Simulation summary

| compound | symmetry | case | functional | remark | result |
|---|---|---|---|---|---|
| Tl2U3TiO12 | R-3m, No. 166 | - | r2SCAN shifted to the HSE06 gap | - | lowest photon energy with direct absorption coefficient α_dir ≥ 1 μm⁻¹ 4.10 eV; computed absorption onset energy minus bandgap 0.59 eV; lowest photon energy with direct absorption coefficient α_dir ≥ 10 μm⁻¹ 4.30 eV; linear absorption coefficient (direct transitions, 589 nm) 0.00 per μm; ideal solar cell efficiency η (thickness L = 0.5 μm, direct absorption) 0.1 % |
| hexagonal Sb2Te | - | 300 K | r2SCAN+rVV10 | metallic, and in good metals electrons carry most of the heat; the lattice part leaves out scattering by electrons, so may be too high | κ_ph 1.9 W m-1 K-1; phonon thermal conductivity of the isotopically pure crystal 2.0 W m-1 K-1; phonon thermal conductivity κ_ph in grains of size 100 nm 1.7 W m-1 K-1; lattice component of thermal diffusivity 1.5 mm²/s; volumetric heat capacity at constant volume 1.28 MJ/(m³ K); mode-heat-capacity-weighted average anharmonic linewidth as a percentage of frequency 2.0 |